crystal & space group & method & absorption cross section per unit volume of a small sphere in water from 400 to 700 nm [μm²/μm³] & absorption cross section per unit volume of a small sphere in water from 700 to 1350 nm [μm²/μm³] \\
\hline
A15 IrMo$_3$ & - & DFT (r2SCAN) & 8.5 & 2.5 \\
Zn$_{11}$AuSc & C2/m & DFT (r2SCAN) & 10 & 3.9 \\
IrGaGe2 & Cmcm & DFT (r2SCAN) & 8.3 & 3.4 \\
PtGe4 & P4/nbm & DFT (r2SCAN) & 9.1 & 3.2 \\
Ga$_5$Pt$_3$Ba$_2$ & Ibam & DFT (r2SCAN) & 23 & 5.4 \\
ZnAu$_2$Ta & P4/mmm & DFT (r2SCAN) & 21 & 4.2 \\
SbTe$_3$ & P4/mmm & r2SCAN+rVV10 & 3.4 & 0.51 \\
ordered W$_{0.5}$Mo$_{0.5}$Cr$_2$ & F-43m & DFT (r2SCAN) & 8.1 & 3.2 \\
In$_3$Rh$_4$Ta & P4/mmm & DFT (r2SCAN) & 17 & 5.3 \\
In$_2$As & P-3m1 & r2SCAN+rVV10 & 8.7 & 3.9 \\
NiNb$_2$Te$_2$Se$_4$ & C2/m & r2SCAN+rVV10 & 11 & 4.4 \\
ordered CaMg$_{0.5}$Zn$_{1.5}$Al$_2$ & P-4m2 & DFT (r2SCAN) & 13 & 5.8 \\